Calculated properties

Ba₃CdIn₃Sr₃Zn₂ in Imm2
functional: GGA-PBEsol
cell volume V: 789.7 Å³
number of formula units Z: 2

Ag₅CuSn₆ in R3̄
functional: r2SCAN+SOC
cell volume V (hexagonal axes): 806.7 Å³
number of atoms in the cell: 36

AlPb₂Zr₅ in I4/mcm
functional: EAM (force field)
remark: doubtful: it relaxed to a cell whose proportions differ from the given one's by over 8%
cell volume V (Z = 4): 845.4 Å³
volume per atom: 26.42 Å³

Magnéli phase O₂₉W₁₀
functional: HSE06+D3
cell volume V: 1055 Å³
number of formula units Z: 2
volume per atom: 13.52 Å³

ZnAl2HfN4 in I-42m
functional: HSE
cell volume V: 190.0 Å³
number of formula units Z: 2

BInSb₂ in P4̄m2
functional: TM
cell volume V: 200.6 Å³
number of formula units Z: 2
volume per atom: 25.08 Å³

AgLi₂NbS₄ in Pmn2₁
functional: r²SCAN
cell volume V: 356.6 Å³
number of formula units Z: 2

Ag₅SbSn in P4/mmm
functional: r²SCAN
cell volume V (Z = 1): 145.9 Å³

CsLi₂RbSe₂ in P4mm
functional: PBE0
cell volume V: 168.2 Å³
number of atoms in the cell: 6
volume per atom: 28.03 Å³

K3RbAu2P2 in Pm
functional: WC
cell volume V: 224.3 Å³
number of formula units Z: 1

NaGa2PaI8 in P2/m
functional: r2SCAN+rVV10
cell volume V: 486.7 Å³
number of formula units Z: 1
volume per atom: 40.56 Å³

Ag₃Ti₂ in C2/m
functional: EAM (force field)
cell volume V (Z = 2): 175.5 Å³

B2 CuPd in Pm3̄m
functional: DFT-LDA
cell volume V (Z = 1): 25.27 Å³
volume per atom: 12.64 Å³

Co₃Mo₂Pt in P6̄m2
functional: GGA-PBEsol
cell volume V (Z = 1): 77.00 Å³

CaO₂Zn in P3m1
functional: GGA-PBE
cell volume V: 60.53 Å³
number of formula units Z: 1

HfWN2 in P-6m2
functional: r²SCAN
cell volume V: 43.36 Å³
number of formula units Z: 1

AcHKSb in P4/nmm
functional: r2SCAN+rVV10
cell volume V (8 atoms): 246.0 Å³

ScTiP2 in R-3m
functional: MACE-MPA-0 (machine-learned potential)
cell volume V (hexagonal axes, 12 atoms): 200.4 Å³
volume per atom: 16.70 Å³

HfN₆Nb₃Ta₂ in P6̄m2
functional: HISS
cell volume V: 126.5 Å³
number of atoms in the cell: 12

TlIr3Sb2Te6 in C2/m
functional: r²SCAN
cell volume V (24 atoms): 681.8 Å³
volume per atom: 28.41 Å³

Ba4Cd2Sb3P in Cm
functional: AM05
cell volume V: 706.7 Å³
number of formula units Z: 2

GaIrSe₃ in R3m
functional: r2SCAN+D4
cell volume V (hexagonal axes): 333.8 Å³
number of atoms in the cell: 15

AlMg₄Pt₃ in P4/mmm
functional: r²SCAN
cell volume V (Z = 1): 128.6 Å³
volume per atom: 16.08 Å³

SSe₇Sn₃Ti in Pm
functional: r2SCAN+rVV10
cell volume V: 300.7 Å³
number of atoms in the cell: 12

TiSiC2 in P63mc
functional: GGA-PBEsol
cell volume V (8 atoms): 92.72 Å³

In3P2Sb in F222
functional: GGA-PBEsol
cell volume V (Z = 4): 689.8 Å³

Pb₃SeTe₂ in I4/mmm
functional: r²SCAN
cell volume V: 397.8 Å³
number of atoms in the cell: 12
volume per atom: 33.15 Å³

Ga₂LaO₆Sc in I4̄2m
functional: r²SCAN
cell volume V (20 atoms): 219.4 Å³
volume per atom: 10.97 Å³

Au₆Si₃Y₂ in P6̄2m
functional: r²SCAN
cell volume V (Z = 1): 212.7 Å³
volume per atom: 19.34 Å³

auricupride (AuCu₃)
functional: DFT-LDA
cell volume V (Z = 1): 49.59 Å³
volume per atom: 12.40 Å³

AuCu₂In in P4/mmm
functional: PET-OMat-S (machine-learned potential)
cell volume V: 63.19 Å³
number of atoms in the cell: 4

O₈Te₃Zr in Ia3̄
functional: r2SCAN+rVV10
cell volume V: 1420 Å³
number of atoms in the cell: 96